optB88-vdW gives the tungsten vanadium nitride WV₃N₄ (Pmm2) (keeping the WMo₃N₄ lattice) a density of states within about 0.2 eV of the Fermi level of 0.449 states/eV per atom.

r2SCAN predicts that Cu3Ir3S8 (R-3m) has a wavelength (dip in reflectance) of 700 nm and a reflectance (dip in reflectance) of 28 %.

r2SCAN predicts that calcium dioxide(110) surface (C2/c) (top layer CaO, then 2 O, from the bulk band edges) has a surface electron affinity of 1.16 eV.

r2SCAN+rVV10 with HSE06 band edges gives a bcc Ta (100) contact to X₁-La₂SiO₅ (100) (remark: this method failed a lab check: a barrier's change between two metals on one substrate) an electron barrier of 1.40 eV and a hole barrier of 4.84 eV.

r2SCAN gives MnPt4Cu4 (I4/mmm) a unscreened plasma energy of free electrons of 6.00 eV, a least unscreened plasma energy over polarisations of 5.73 eV, a plasmonic quality −ε1/ε2 at 633 nm of 0.37, a sunlight absorbed by an opaque piece of 34 %, a daylight through a 10 nm film of 22 % and a width of hyperbolic range of 0.00 eV.

r2SCAN predicts that InS2BrO8 (C2/m) has an energy above hull of 48 meV/atom, a cohesive energy of 3.97 eV/atom and a density of 3.26 g/cm³.

r2SCAN predicts that La3Hf4N3 (P21/m) has a formation energy of -1.13 eV per atom.

r2SCAN gives Sc₄CoIn₃ intermetallic (P4/mmm) an electrons per atom (filled shells, Sc 3d) of 1.9, a band centre from the Fermi level (filled shells, Sc 3d) of -1.66 eV, an electrons per atom (filled shells, Co 3d) of 7.8, a band centre from the Fermi level (filled shells, Co 3d) of -2.29 eV, an electrons per atom (filled shells, In 5s) of 1.2 and a band centre from the Fermi level (filled shells, In 5s) of -5.98 eV.